kravtsovite (PdAg2S); r2SCAN; magnetic moment 0.00 μB per formula unit
NaAuBi in F-43m, #216; r2SCAN; total spin moment 0.00 μB/formula unit
nitrosyl fluoride (NOF) in Pnma, #62; HSE06+D3; magnetic moment 0.00 μB/formula unit
Pd8Ge in Cmmm; r2SCAN; magnetic moment 0.00 μB per formula unit
YBiTiO5 in Pnma; HSE06+D3; total magnetic moment 0.00 μB per formula unit
LaB3C3 in Pm-3n, #223; PBE; magnetic moment per formula unit 0.00 μB
orthorhombic perovskite CeMnO3; r2SCAN+U (remark: the magnetic order is undecided); total magnetic moment per formula unit 5.0 μB
KSi2 in P-3m1, #164; r2SCAN+rVV10; magnetic moment 0.00 μB per formula unit